Simulation summary

| compound | space group | theory | remark | result |
|---|---|---|---|---|
| Ca$_2$Ir$_4$ZnSi$_3$ | P$\bar{4}$m2, No. 115 | PET-OMAD-S (machine-learned potential) | - | cell volume V 166.6 Å³; number of atoms in the cell 10; volume per atom 16.66 Å³ |
| Co3PdPtNi3 | Fmmm | r²SCAN | - | volume of the unit cell 767.1 Å³; number of formula units Z 8 |
| BaSrPCl | R3m, No. 160 | r²SCAN | - | cell volume V (hexagonal axes, 12 atoms) 393.2 Å³; volume per atom 32.76 Å³ |
| Ca$_3$Au$_2$ | P$\bar{3}$m1, No. 164 | r2SCAN+SOC | - | unit-cell volume (5 atoms) 137.5 Å³ |
| La$_5$Sn$_3$ | P6$_3$/mcm, No. 193 | PBE+D3(BJ) | - | unit cell volume 540.8 Å³; number of formula units Z 2 |
| Mg$_4$CoPd$_2$Ag | R$\bar{3}$m, No. 166 | r²SCAN | not the ground state | unit-cell volume (hexagonal axes) 385.4 Å³; number of formula units Z 3; volume per atom 16.06 Å³ |
| NaLi3H4 | Pm-3m | r²SCAN | - | volume of the unit cell (8 atoms) 78.83 Å³ |
| niobium(V) oxide (Nb$_2$O$_5$) | Pbam, No. 55 | GGA-PBEsol | - | unit cell volume (14 atoms) 241.0 Å³; volume per atom 17.21 Å³ |
| ordered SrZr$_{0.5}$Ti$_{0.5}$O$_3$ | P4/mmm, No. 123 | GGA-PBE | - | unit cell volume 134.9 Å³; number of atoms in the cell 10 |
| ordered In$_{0.4}$Al$_{0.6}$P | I$\bar{4}$m2, No. 119 | DFT-LDA | - | unit cell volume (20 atoms) 436.9 Å³ |
| LuScGa$_2$O$_6$ | P$\bar{3}$, No. 147 | GGA-PBEsol | - | unit-cell volume 340.0 Å³; number of formula units Z 3 |
| L10 iron platinum | - | MEAM (force field) | - | unit cell volume (2 atoms) 26.67 Å³ |
| Ta4VN5 | P-6m2 | HSE | - | cell volume (Z = 1) 102.5 Å³; volume per atom 10.25 Å³ |
| Ge4S7Se | R3m | GGA-PBEsol | - | unit cell volume (hexagonal axes, 36 atoms) 702.5 Å³; volume per atom 19.51 Å³ |
| Au$_3$Pb$_2$ | P$\bar{3}$m1, No. 164 | r2SCAN+rVV10 | - | unit cell volume 118.6 Å³; number of formula units Z 1; volume per atom 23.72 Å³ |
| SnGe$_2$Se$_6$ | C2/c, No. 15 | GGA-PBEsol | - | volume of the unit cell 992.7 Å³; number of atoms in the cell 36 |